{"compound": "Au5Pt3", "space_group": "P4/mmm", "method": "DFT-LDA", "calculated VBM–CBM gap [eV]": 0.00}
{"compound": "hexagonal antiperovskite Ba3NSb", "space_group": "P6_3/mmc", "method": "r²SCAN+rVV10", "shear elastic modulus [GPa]": 16.3, "tensile modulus [GPa]": 41.7, "Poisson coefficient": 0.28, "ρ [g/cm3]": 5.59, "bulk modulus B [GPa]": 31.3, "A^U": 2.9}
{"compound": "UV2", "space_group": "Fd-3m", "system": "ε_[001] = +3%, uniaxial", "method": "DFT (PBEsol)", "softest optical mode frequency at q = 0 (negative if unstable) [cm-1]": 86.36}
{"compound": "BIrNi", "space_group": "P2_1/m", "method": "r2SCAN meta-GGA", "average volume per atom [A^3/atom]": 10.7}
{"compound": "Ni3Se4Ta", "space_group": "P-43m", "method": "r2SCAN meta-GGA", "Bader partial charge averaged over Ni sites [e]": 0.31, "Bader partial charge averaged over Ta sites [e]": 1.57, "Bader partial charge averaged over Se sites [e]": -0.63}
{"compound": "Ag3AlCo4", "space_group": "Cm", "method": "MACE-MPA-0 (machine-learned potential)", "ΔHf [eV atom⁻¹]": 0.10}
{"compound": "AuI3Rb", "space_group": "C2/m", "method": "HSE06 + SOC", "intrinsic Seebeck coefficient along the direction of highest electrical conductivity at 600 K [uV/K]": -445, "intrinsic Seebeck coefficient along the direction of highest electrical conductivity at 900 K [uV/K]": -309, "Seebeck coefficient α without doping (second most conductive axis, T = 600 K) [uV/K]": 28, "Seebeck coefficient α without doping (second most conductive axis, T = 900 K) [uV/K]": -46, "thermoelectric power of the undoped crystal along its least conducting principal axis at 600 K [uV/K]": 850, "thermoelectric power of the undoped crystal along its least conducting principal axis at 900 K [uV/K]": 616}
{"compound": "CeTe6Tl3Y2", "space_group": "C2/m", "method": "r²SCAN+rVV10", "minimum yttrium–tellurium bond distance d_min [angstrom]": 3.09, "minimum cerium–tellurium bond distance d_min [angstrom]": 3.18, "minimum thallium–tellurium bond distance d_min [angstrom]": 3.40}
{"compound": "Ca3Th2ZrP6", "space_group": "C2/m", "method": "r²SCAN shifted to the HSE06 gap", "principal refractive index at 589 nm (axis nearly normal to the ab plane)": 3.26, "real part of the refractive index for E ∥ b at 589 nm": 4.00, "refractive index at 589 nm in a direction 6° from the a axis": 4.11}
{"compound": "Cr2IrRh", "space_group": "I4/mmm", "method": "r2SCAN meta-GGA", "Weiss temperature [K]": -910}
{"compound": "BHK2O2", "space_group": "Cmc2_1", "method": "r2SCAN meta-GGA", "EFG tensor eigenvalue Vzz for K [×10²¹ V/m²]": 1.08, "ηQ(K)": 0.27, "magnitude of e²qQ/h at the K site [MHz]": 1.58, "highest zero-field quadrupole resonance frequency of the K nuclei [MHz]": 0.800, "EFG tensor eigenvalue Vzz for H [×10²¹ V/m²]": 1.35, "ηQ(H)": 0.06}
{"compound": "W5SiB2", "space_group": "I4/mcm", "method": "r2SCAN meta-GGA", "average volume per atom [A^3/atom]": 12.6}
{"compound": "AlO3Sc", "space_group": "Pm-3m", "method": "HSE06 hybrid DFT", "ΔHf [eV atom⁻¹]": -2.98}
{"compound": "BiMg30MnO32", "space_group": "P4/mmm", "method": "r²SCAN+U", "ΔE_hull [meV atom⁻¹]": 103, "ρ [g/cm3]": 4.01, "SOC-corrected formation energy [eV atom⁻¹]": -2.853}
{"compound": "C38H30N2O2", "space_group": "P-1", "method": "r²SCAN+rVV10", "magnitude of e²qQ/h at the N site [MHz]": 4.92, "highest zero-field quadrupole resonance frequency of the N nuclei [MHz]": 4.06}
{"compound": "Re7Si6U4", "space_group": "Im-3m", "method": "r2SCAN meta-GGA", "maximum magnetic moment on an individual atom [Bohr magnetons]": 0.75, "magnetisation μ0M [T]": 0.10, "Fermi-level spin polarization magnitude [%]": 40, "energy gain of the FM state over the most stable alternative spin configuration [meV per magnetic atom]": 30}